| formula | method | remark | result |
|---|---|---|---|
| glassy Si20.1Al15.8O64 | r2SCAN+rVV10 | a learned potential made the glass | harmonic heat capacity (100 K) 0.257 J/(g K); harmonic heat capacity (150 K) 0.415 J/(g K); harmonic heat capacity (200 K) 0.551 J/(g K); harmonic heat capacity (250 K) 0.664 J/(g K); harmonic heat capacity (300 K) 0.758 J/(g K); harmonic heat capacity (400 K) 0.897 J/(g K) |
| amorphous Ge32Sb29Te29Se10 | r2SCAN+rVV10 | a learned potential made the glass | harmonic heat capacity (500 K) 0.238 J/(g K); harmonic heat capacity (600 K) 0.239 J/(g K) |
| glassy GeTeSe (atomic ratio Ge:Te:Se = 35:27:38) | r2SCAN+rVV10 | a learned potential made the glass | harmonic heat capacity (100 K) 0.200 J/(g K); harmonic heat capacity (150 K) 0.235 J/(g K); harmonic heat capacity (200 K) 0.251 J/(g K); harmonic heat capacity (250 K) 0.260 J/(g K); harmonic heat capacity (300 K) 0.265 J/(g K); harmonic heat capacity (400 K) 0.270 J/(g K) |
| glassy Si:H (91 at.% Si and 9 at.% H, 2.272 g/cc) | r2SCAN+rVV10 | a learned potential made the glass | harmonic heat capacity (100 K) 0.302 J/(g K); harmonic heat capacity (150 K) 0.472 J/(g K); harmonic heat capacity (200 K) 0.600 J/(g K); harmonic heat capacity (250 K) 0.689 J/(g K); harmonic heat capacity (300 K) 0.751 J/(g K); harmonic heat capacity (400 K) 0.825 J/(g K) |
| glassy Si20.9Mg18.6O60.5 | r2SCAN+rVV10 | a learned potential made the glass | harmonic heat capacity (100 K) 0.277 J/(g K); harmonic heat capacity (150 K) 0.452 J/(g K); harmonic heat capacity (200 K) 0.595 J/(g K); harmonic heat capacity (250 K) 0.710 J/(g K); harmonic heat capacity (300 K) 0.802 J/(g K); harmonic heat capacity (400 K) 0.934 J/(g K) |
| glassy Hf25.7Ti4Si3.7O66.7 | r2SCAN+rVV10 | a learned potential made the glass | harmonic heat capacity (100 K) 0.126 J/(g K); harmonic heat capacity (150 K) 0.190 J/(g K); harmonic heat capacity (200 K) 0.240 J/(g K); harmonic heat capacity (250 K) 0.279 J/(g K); harmonic heat capacity (300 K) 0.308 J/(g K); harmonic heat capacity (400 K) 0.346 J/(g K) |
| amorphous Si70B30 oxynitride with 31% N | r2SCAN+rVV10 | a learned potential made the glass | harmonic heat capacity (500 K) 1.03 J/(g K); harmonic heat capacity (600 K) 1.11 J/(g K) |
| amorphous Fe73Cr16B11 | r2SCAN | a learned potential made the glass | harmonic heat capacity (100 K) 0.248 J/(g K); harmonic heat capacity (150 K) 0.341 J/(g K); harmonic heat capacity (200 K) 0.392 J/(g K); harmonic heat capacity (250 K) 0.422 J/(g K); harmonic heat capacity (300 K) 0.441 J/(g K); harmonic heat capacity (400 K) 0.462 J/(g K) |
| glassy Al27.7B9.9Zr2O60.4 | r2SCAN+rVV10 | a learned potential made the glass | harmonic heat capacity (100 K) 0.227 J/(g K); harmonic heat capacity (150 K) 0.393 J/(g K); harmonic heat capacity (200 K) 0.540 J/(g K); harmonic heat capacity (250 K) 0.663 J/(g K); harmonic heat capacity (300 K) 0.763 J/(g K); harmonic heat capacity (400 K) 0.906 J/(g K) |
| amorphous Sb31Se69 | r2SCAN+rVV10 | - | harmonic heat capacity (500 K) 0.267 J/(g K); harmonic heat capacity (600 K) 0.268 J/(g K) |
| amorphous Sn55Si28In17 oxide | r2SCAN+rVV10 | a learned potential made the glass | harmonic heat capacity (500 K) 0.508 J/(g K); harmonic heat capacity (600 K) 0.529 J/(g K) |
| amorphous Co75B25 | r2SCAN | a learned potential made the glass | harmonic heat capacity (100 K) 0.220 J/(g K); harmonic heat capacity (150 K) 0.319 J/(g K); harmonic heat capacity (200 K) 0.382 J/(g K); harmonic heat capacity (250 K) 0.422 J/(g K); harmonic heat capacity (300 K) 0.449 J/(g K); harmonic heat capacity (400 K) 0.481 J/(g K) |
| glassy SbTeSe (atomic ratio Sb:Te:Se = 24:44:32) | r2SCAN+rVV10 | a learned potential made the glass | harmonic heat capacity (100 K) 0.184 J/(g K); harmonic heat capacity (150 K) 0.204 J/(g K); harmonic heat capacity (200 K) 0.213 J/(g K); harmonic heat capacity (250 K) 0.217 J/(g K); harmonic heat capacity (300 K) 0.220 J/(g K); harmonic heat capacity (400 K) 0.222 J/(g K) |
| glassy Ge13.9Nb10.1Si7.6O68.4 | r2SCAN+rVV10 | a learned potential made the glass; the cells have voids | harmonic heat capacity (500 K) 0.646 J/(g K); harmonic heat capacity (600 K) 0.677 J/(g K) |
| melt-quenched amorphous MoYTi (atomic ratio Mo:Y:Ti = 60:24:16) | r2SCAN | a learned potential made the glass | harmonic heat capacity (100 K) 0.196 J/(g K); harmonic heat capacity (150 K) 0.239 J/(g K); harmonic heat capacity (200 K) 0.259 J/(g K); harmonic heat capacity (250 K) 0.269 J/(g K); harmonic heat capacity (300 K) 0.274 J/(g K); harmonic heat capacity (400 K) 0.280 J/(g K) |
| amorphous Ga43Ge30Zn27 oxide | r2SCAN+rVV10 | a learned potential made the glass | harmonic heat capacity (100 K) 0.216 J/(g K); harmonic heat capacity (150 K) 0.315 J/(g K); harmonic heat capacity (200 K) 0.392 J/(g K); harmonic heat capacity (250 K) 0.451 J/(g K); harmonic heat capacity (300 K) 0.495 J/(g K); harmonic heat capacity (400 K) 0.555 J/(g K) |